Computed values

Mn₂SbPSe₆ (R3); rVV10 (remark: another spin order may be lower); net magnetic moment 8.0 μB per formula unit
CaYIrO6 (P-31c); DFT (r2SCAN); net magnetic moment 2.00 μB per formula unit
Ti3Zn2Cd (Cmmm); optPBE-vdW (remark: another spin order may be lower); net magnetic moment 2.02 μB per formula unit
PbHgF₆ (R3̄); DFT (PBEsol); net magnetic moment 0.00 μB per formula unit